DFT results

La$_{4}$Ir$_{2}$In$_{5}$ in No. 10 by r2SCAN meta-GGA -> bandwidth of hyperbolic dispersion 0.00 eV, mean interband ε″ (800–2500 nm) 42
Sr$_{2}$AuP in No. 225 by rMS-RPBEl -> computed bandgap 0.7 eV
CaCo2O4 in P21/m, temperature: 300 by Boltzmann equation in PET-MAD, on a structure that the potential relaxed and DFT didn't -> MLIP-BTE fraction of phonon thermal conductivity arising from intermode tunneling at 300 K 1.00 %, Γ$_{4ph}$/Γ$_{total}$ of heat-carrying modes (300 K, BTE, ML potential) 5.0 %, phonon mean free path at 50% cumulative lattice thermal conductivity at 300 K (BTE, machine-learning potential) 44.5 nm, 300 K lattice thermal conductivity (LTC) along a from the Peierls–Boltzmann equation using a machine-learned potential 35.50 W m-1 K-1, lattice thermal conductivity κ$_{b}$ at 300 K from BTE calculations with an ML potential 32.18 W m-1 K-1, κ$_{L}$ along c at 300 K (MLIP-BTE) 15.03 W m-1 K-1
A15 V$_{3}$Ir by r2SCAN meta-GGA -> atomization energy per atom 5.82 eV atom⁻¹
Tl$_{5}$Te$_{2}$Br in No. 140 by r2SCAN+rVV10 -> volume per atom 33 Å³ per atom
Be$_{3}$WN$_{4}$ in No. 121 by HSE06 hybrid DFT -> computed minimum direct band gap 4.54 eV
ScCu$_{4}$Ga$_{2}$ in No. 166 by r2SCAN meta-GGA -> bulk resistivity times mean free path along the axis where the product is largest 13.5 ×10⁻¹⁶ Ω m²
MgPtO$_{3}$ in No. 161 by r2SCAN meta-GGA -> rms vibrational amplitude of magnesium in the c direction at 298 K 0.070 Å, root mean square atomic displacement (Mg, ⊥ c, 298 K) 0.066 Å, rms vibrational amplitude of platinum in the c direction at 298 K 0.047 Å, root mean square atomic displacement (Pt, ⊥ c, 298 K) 0.047 Å, rms vibrational amplitude of oxygen in the c direction at 298 K 0.069 Å, root mean square atomic displacement (O, ⊥ c, 298 K) 0.064 Å
HfNbCu2Sn4 in P4mm by r2SCAN meta-GGA -> shear modulus G 52.0 GPa, elastic modulus (E) 135 GPa, Poisson ratio 0.30, mass density 9.45 g/cm^3, bulk modulus under hydrostatic loading 112 GPa, universal anisotropic index 0.30
Zr$_{5}$O$_{8}$ in No. 166 by DFT-LDA (remark: doubtful: it includes the strain energy of another functional's geometry) -> E$_{form}$ -3.3 eV atom⁻¹
lithium barium orthosilicate (Li$_{2}$BaSiO$_{4}$) in No. 121 by GGA-PBEsol (remark: without LO-TO splitting) -> maximum zone-center phonon frequency (no LO-TO splitting) 847 cm-1
silver tantalate (AgTaO$_{3}$) in No. 167, n-type carriers by HSE06 with spin–orbit coupling -> thermoelectric power (TEP) at 300 K with doping of 1e+18 per cubic centimetre -588 μV K⁻¹, thermoelectric power (TEP) at 300 K with doping of 1e+19 per cubic centimetre -392 μV K⁻¹, thermoelectric power (TEP) at 300 K with doping of 1e+20 per cubic centimetre -207 μV K⁻¹, thermoelectric power (TEP) at 300 K with doping of 1e+21 per cubic centimetre -68 μV K⁻¹
Sr2MnO2Cl2 in I4/mmm, -1.6% uniaxial strain along [001] by PBEsol+SOC -> D(E) averaged from about 0.2 eV below to about 0.2 eV above E$_{F}$ 0.302 states/eV per atom, largest on-site spin moment 4.080 μB, magnitude of the largest atomic orbital magnetic moment 0.008 μB
Fe4ZnAl5 in Pmmm by r2SCAN meta-GGA -> density of states at the Fermi level 0.33 per eV per atom
Er$_{3}$NiAl$_{3}$Ge$_{2}$ in No. 189 by r2SCAN meta-GGA -> one-dimensional rms displacement of Er atoms at 298 K 0.071 Å, one-dimensional rms displacement of Ni atoms at 298 K 0.083 Å, one-dimensional rms displacement of Al atoms at 298 K 0.080 Å, one-dimensional rms displacement of Ge atoms at 298 K 0.073 Å
CaYCuTe$_{3}$ in No. 11 by r2SCAN+rVV10 (remark: without LO-TO splitting) -> maximum zone-center phonon frequency (no LO-TO splitting) 192 cm-1